olivine-type TmNaGeO$_4$, evaluated at temperature T = 300 K by r²SCAN => frequency below which heat is carried (50%) 54 cm-1, frequency below which heat is carried (90%) 127 cm-1
ZrPbSr$_2$O$_6$ in No. 14, evaluated at temperature T = 300 K by r²SCAN => frequency below which heat is carried (50%) 53 cm-1, frequency below which heat is carried (90%) 166 cm-1
ZnCu$_2$CaBa$_2$O$_6$ in No. 123, evaluated at temperature T = 300 K by r²SCAN => frequency below which heat is carried (50%) 71 cm-1, frequency below which heat is carried (90%) 299 cm-1
AlMnGe in No. 62, evaluated at temperature T = 300 K by r²SCAN => frequency below which heat is carried (50%) 74 cm-1, frequency below which heat is carried (90%) 158 cm-1
AlNb$_2$C MAX phase in No. 194, evaluated at temperature T = 600 K by r²SCAN => frequency below which heat is carried (50%) 153 cm-1, frequency below which heat is carried (90%) 232 cm-1
SrBa$_2$Te$_3$ in No. 164, evaluated at temperature T = 600 K by r2SCAN+rVV10 => frequency below which heat is carried (50%) 50 cm-1, frequency below which heat is carried (90%) 86 cm-1
C$_{16}$H$_6$O$_{10}$Ti$_2$ in No. 98, evaluated at temperature T = 300 K by r2SCAN+rVV10 => frequency below which heat is carried (50%) 60 cm-1
ScSiTe$_3$ in No. 162, evaluated at temperature T = 600 K by r2SCAN+rVV10 => frequency below which heat is carried (50%) 38 cm-1, frequency below which heat is carried (90%) 70 cm-1
AgCd2InS4 in I-42m, at 300 K by r2SCAN+rVV10 => frequency below which heat is carried (50%) 28 cm-1, frequency below which heat is carried (90%) 93 cm-1
ZrCeBa$_3$S$_6$ in No. 167, evaluated at temperature T = 600 K by r2SCAN+rVV10 => frequency below which heat is carried (50%) 36 cm-1, frequency below which heat is carried (90%) 120 cm-1
ZnMg$_2$TeO$_6$ in No. 146, evaluated at temperature T = 300 K by r²SCAN => frequency below which heat is carried (50%) 64 cm-1, frequency below which heat is carried (90%) 135 cm-1
double perovskite NdSr$_2$SbO$_6$, evaluated at temperature T = 300 K by r²SCAN => frequency below which heat is carried (50%) 56 cm-1, frequency below which heat is carried (90%) 183 cm-1
NiZnF$_6$ in No. 148, evaluated at temperature T = 600 K by r2SCAN+U => frequency below which heat is carried (50%) 63 cm-1, frequency below which heat is carried (90%) 137 cm-1
Pt$_3$NiCaO$_8$ in No. 166, evaluated at temperature T = 600 K by r2SCAN+U => frequency below which heat is carried (50%) 69 cm-1, frequency below which heat is carried (90%) 158 cm-1
La$_2$BaSe$_4$ in No. 63, evaluated at temperature T = 300 K by r2SCAN+rVV10 => frequency below which heat is carried (50%) 51 cm-1, frequency below which heat is carried (90%) 146 cm-1
PdGeF6 in R-3, at 300 K by r²SCAN => frequency below which heat is carried (50%) 45 cm-1, frequency below which heat is carried (90%) 93 cm-1